diffusion Monte Carlo on cohesion (with LDA's fixed nodes) gives AlPO4 [Cmcm] a DMC cohesive energy of 5.84 eV atom⁻¹.

diffusion Monte Carlo on cohesion (with LDA's fixed nodes) predicts that lithium strontium orthosilicate [P3121, trigonal] has a DMC cohesive energy of 5.54 eV atom⁻¹.

diffusion Monte Carlo on cohesion (with LDA's fixed nodes) gives antifluorite lithium sulphide [Fm-3m, cubic] a DMC cohesive energy of 3.58 eV atom⁻¹. In experiments on Li2S (Fm-3m), the cohesive energy is 250.8 kcal/mol (antifluorite).

diffusion Monte Carlo on cohesion (with LDA's fixed nodes) predicts that Al3SiBC4 [R3m] has a DMC cohesive energy of 5.94 eV atom⁻¹.